Formula & Symmetry & System & Theory & Remark & Result & experiment \\
\hline
BrF$_2$Na$_3$ & P-3m1 & - & GGA-PBEsol & - & computed smallest direct gap 2.505 eV & - \\
HgMgNaSb & F-43m & - & GGA-PBEsol & - & computed smallest direct gap 0.499 eV & - \\
ordered Sn$_{0.5}$Ge$_{0.5}$S & Pm & - & rev-vdW-DF2 & doubtful: the gap is so narrow that the bands may be crossed or inverted & computed smallest direct gap 0.682 eV & - \\
Ge2P2Te5 & P-3m1 & - & GGA-PBEsol & - & computed smallest direct gap 0.258 eV & - \\
In2AlGaP3As & Cm & +1% biaxial strain in the (010) plane & TASK & - & computed smallest direct gap 1.990 eV & - \\
ordered In$_{0.25}$Al$_{0.5}$Ga$_{0.25}$P$_{0.5}$Sb$_{0.5}$ & Pm & keeping the InAl$_2$GaAs$_2$Sb$_2$ lattice & HISS & - & computed smallest direct gap 0.999 eV & - \\
Be$_2$CdS$_5$Zn$_2$ & R3m & under biaxial strain of +1% in the (11-20) plane & M06-SX & - & computed smallest direct gap 3.265 eV & - \\
Ag$_2$HgS$_3$SeSn & Cm & ε_[010] = -2%, uniaxial & HSE06 hybrid DFT & - & computed smallest direct gap 0.867 eV; energy relative to the unstrained cell 1.682 meV/atom; uniaxial stress, positive in tension -0.996 GPa & - \\
CCl$_2$N$_2$Sr$_2$ & P-3m1 & - & mTASK & - & computed smallest direct gap 7.194 eV & - \\
Ga2Al4N3P3 & Cm & +2% biaxial strain in the (100) plane, other dimensions held & r2SCAN meta-GGA & - & computed smallest direct gap 0.759 eV & - \\
S$_2$SeZn$_3$ & R3m & - & HSE12s & - & computed smallest direct gap 2.894 eV; hole mass (harmonic mean over directions) 0.408 m_e & - \\
F$_8$Ga$_2$Hf & C2/m & - & evGW@r2SCAN & - & computed smallest direct gap 8.388 eV & - \\
hydrogen & Pa-3 & - & HSE06+D3 & - & computed smallest direct gap 11.47 eV & H2 (solid, P63/mmc): band gap 15.0 eV (solid molecular hydrogen) \\
CoNiSi$_3$V & R3m & +2.25% uniaxial deformation along [1-100], cell otherwise fixed & HSE06 hybrid DFT & - & computed smallest direct gap 1.253 eV; median energy of the optical transitions 2.966 eV & - \\
Pb$_2$SSe$_2$Sn & Imm2 & - & HISS & - & computed smallest direct gap 0.493 eV; hole mass (harmonic mean over directions) 0.107 m_e & - \\
wolframite-type ScTaO4 & P2/c & - & AM05 & - & computed smallest direct gap 4.141 eV & - \\